Calculated properties

Crystal & Space group & Case & Method & Density of states within about 0.2 eV of the Fermi level [states/eV per atom] \\
\hline
ScSnTe & P4/nmm & at 2 GPa & r²SCAN & 0.449 \\